Na₂WF₆ (Immm) was studied in r²SCAN, where its B0 equals 67 GPa. In2AlAs3 (C2221) was studied in r2SCAN+rVV10, where its average volume per atom equals 26.1 Å3/atom. Sr₄SBr₆ (P4₂/nmc) was studied in r2SCAN+rVV10, where its occupation n_3p per S atom equals 5.5, its normalized first moment of the occupied S 3p projected density of states about the VBM equals -0.12 eV, its occupation n_4p per Br atom equals 5.8 and its normalized first moment of the occupied Br 4p projected density of states about the VBM equals -1.73 eV. Within r2SCAN with HSE06 band edges, the Eu_La defect in La₃AgO₆ (P2/m) (2n position, fractional coordinates 0.39, 0.5, 0.23, decomposition products as chemical reservoirs) (remark: further charges may be stable) is found to have an E_f(q = +1, EF = E_VBM) of -0.45 eV, an E_f(q = 0, EF = E_VBM) of 0.18 eV and an E_f(q = -1, EF = E_VBM) of 2.69 eV. InBS2 (R-3m) was studied in r²SCAN, where its in-plane (ab) hole effective mass equals 0.81 m_e and its hole effective mass along the c axis equals 4.7 m_e. Within r²SCAN, DyNi2B2 (C2/c) is found to have an imaginary part of the dielectric constant due to interband transitions at 3 eV of 11 and an imaginary part of the dielectric constant due to interband transitions at 5 eV of 6.4. Conduction-band electrons in LaSeF (lanthanum fluoroselenide) (P6̄m2) was studied in r2SCAN+SOC, where its (PF/τ)_max (300 K) equals 2.5 ×10¹⁰ W/(m K² s), its (PF/τ)_max (600 K) equals 7.0 ×10¹⁰ W/(m K² s) and its (PF/τ)_max (900 K) equals 12 ×10¹⁰ W/(m K² s). Within r²SCAN, K₂CeUN₄ (P2/m) is found to have a principal component of the electric field gradient at the cerium site of 36.1 ×10²¹ V/m², a ηQ(Ce) of 0.49, a principal component of the electric field gradient at the uranium site of 74.3 ×10²¹ V/m² and a ηQ(U) of 0.41. Within r2SCAN+rVV10, Hg₄TeS₃ (Pmn2₁) is found to have an average volume per atom of 27.7 Å3/atom. Sb₄O₂S₃ (P1̄) was studied in r2SCAN+rVV10, where its elastic stiffness constant C44 equals 9.4 GPa, its elastic stiffness constant C55 equals 9.8 GPa, its elastic stiffness constant C66 equals 12.0 GPa, its elastic stiffness constant C14 equals -0.9 GPa, its elastic stiffness constant C15 equals -1.2 GPa and its elastic stiffness constant C16 equals -3.8 GPa. MnV₂O₆ (manganese(II) metavanadate) (C2/c) was studied in r2SCAN+U, where its magnetic moment at the Mn site equals 4.11 Bohr magnetons and its magnetic moment at the V site equals 0.13 Bohr magnetons. Ca₅Sb₃Br (P6₃/mcm) was studied in r2SCAN+rVV10, where its magnitude of the Br quadrupole coupling constant equals 11.3 MHz and its highest nuclear quadrupole resonance frequency of bromine equals 5.66 MHz. Within r2SCAN+rVV10 with HSE06 band edges, MoSe₂/ZrSe₂ bilayer is found to have a conduction band offset ΔEc (positive if lower in ZrSe₂) of 1.05 eV. The Sn_S defect in SrSnS₃ (Pnma) (Wyck. 4c, x/a = 0.47, y/b = 0.25, z/c = 0.1) was studied in r2SCAN with HSE06 band edges (remark: further charges may be stable), where its zero-phonon line (ZPL) for electron capture at q = +4 equals 0.88 eV, its reorganisation energy λ for electron capture by a centre of charge +4 equals 0.50 eV, its mean energy of the phonons coupled to electron capture by a center of charge +4 equals 18 meV, its lower bound on the HR factor for electron capture at charge +4 equals 26.8 and its classical energy barrier to non-radiative electron capture by the defect in charge state +4 equals 0.07 eV. Within r2SCAN+rVV10, TlTmSnBr₆ (P312) is found to have an in-plane (ab) hole effective mass of 2.4 m_e and a hole effective mass along the c axis of 3.6 m_e. Within r2SCAN+rVV10 shifted to the HSE06 gap, Cs2Ac2PaS6 (C2/m) is found to have a static refractive index n(0) of 2.02, an electronic contribution to the dielectric constant of 4.08, an optical constant n at 589 nm of 2.15, a zero-frequency electronic birefringence Δn(0) of 0.123, a Δn(589 nm) of 0.228 and an E_onset (direct absorption, α = 1/μm) of 2.22 eV. Ti₆NiGa₂ (P6̄2m) was studied in r²SCAN, where its occupation n_4p per Ga atom equals 2.7 and its occupied Ga 4p band centre relative to EF equals -2.27 eV. Within r2SCAN with HSE06 band edges, the K_Zr defect in K₂Zr(BO₃)₂ (R3̄m) (defect formation energy minimized over growth conditions) (remark: further charges may be stable) is found to have an E_f(q = -2, EF = E_VBM) of 7.31 eV and an E_f(q = -3, EF = E_VBM) of 9.64 eV. A self-localized electron in Mg₂GaPN₄ (Pmn2₁) was studied in r²SCAN (remark: no self-trapped carrier was found), where its trapping energy equals 0.00 eV. Cs₂ReF₆ (cesium hexafluororhenate(IV)) (P3̄m1) (+1.5% (0001) biaxial strain) was studied in r²SCAN, where its largest local spin magnetic moment μ_spin equals 2.569 Bohr magnetons, its E(ε) − E(0) equals 0.773 meV per atom and its direction-averaged in-plane stress σip (positive for tension) equals 0.694 GPa. Within GGA-PBEsol, Ga₃AlBP₅ (R3m) is found to have a lowest ω_opt(Γ) (< 0 if imaginary) of 60.18 cm-1. C₂H₆Cd (P2₁/c) (+2.25% shear, axes [010] and [100]) was studied in HSE06+D3, where its average nearest-neighbor distance equals 1.207 angstrom, its d_min(Cd–first shell) equals 2.130 angstrom and its longest Cd–X distance (X = first-shell neighbor) equals 2.136 angstrom. Sr₃In₂P₄ (Pnnm) was studied in r2SCAN+rVV10 and r2SCAN, where its dominant Raman mode frequency equals 309 cm-1, its area percentage of the strongest Raman peak equals 20, its absolute Raman efficiency of the dominant peak equals 1200 ×10⁻⁹ per cm per sr, its Raman efficiency summed over all modes equals 6200 ×10⁻⁹ per cm per sr and its isotropic average of the electronic dielectric tensor equals 8.45. Within HSE, Hf₅Mo (Cmmm) is found to have a lowest ω_opt(Γ) (< 0 if imaginary) of 57.58 cm-1.